Simulation summary

Q: What does DFT-PBEsol give for the Ta-Al compound Ta$_{3}$Al$_{2}$ (P4/mbm)?
A: The cell volume (Z = 2) is 165.5 Å³.

Task: estimate the DFT-r2SCAN result for Hf3CrN4 (R-3m).
Answer: cell volume (hexagonal axes, Z = 3) 260.0 Å³

Task: estimate the DFT (LDA) result for the rubidium lead chloride Rb$_{2}$PbCl$_{6}$ (Fm$\bar{3}$m).
Answer: cell volume 963.3 Å³, number of atoms in the cell 36 and volume per atom 26.76 Å³

Q: What does DFT-r2SCAN give for the scandium gallium zirconium nitride Sc$_{2}$GaZr$_{3}$N$_{6}$ (C2/m)?
A: The cell volume (Z = 2) is 276.4 Å³.

Q: What does DFT-r2SCAN give for the Zr-Ti-Sn compound Zr$_{2}$TiSn (P4/mmm)?
A: The cell volume is 83.32 Å³, the number of formula units Z is 1 and the volume per atom is 20.83 Å³.

Q: What does optB86b-vdW give for the indium selenide In$_{4}$Se$_{3}$ (R$\bar{3}$m)?
A: The cell volume (hexagonal axes) is 554.8 Å³ and the number of atoms in the cell is 21.

Q: What does DFT-PBEsol give for GaAl2F9 (P4/mmm)?
A: The cell volume is 152.2 Å³, the number of atoms in the cell is 12 and the volume per atom is 12.68 Å³.

Task: estimate the optB88-vdW result for ordered Hf$_{0.5}$Zr$_{0.5}$Cl$_{4}$ (P2).
Answer: cell volume 266.2 Å³, number of atoms in the cell 10 and volume per atom 26.62 Å³

Q: What does DFT-r2SCAN give for Y$_{2}$Co$_{4}$Ge$_{3}$P (P4mm)?
A: The cell volume (10 atoms) is 151.2 Å³.

Task: estimate the DFT-HSE06 result for the Pd-Zr-Ga compound Pd$_{2}$ZrGa (Fm$\bar{3}$m).
Answer: cell volume 264.3 Å³ and number of atoms in the cell 16

Q: What does DFT-PBE give for the cadmium aluminum indium oxide Cd$_{2}$AlIn$_{3}$O$_{8}$ (R$\bar{3}$m)?
A: The cell volume (hexagonal axes, 42 atoms) is 568.4 Å³.

Q: What does DFT-PBEsol give for the Mn-Co-Pd-Ni compound MnCoPdNi (Pmm2)?
A: The cell volume (Z = 1) is 48.78 Å³.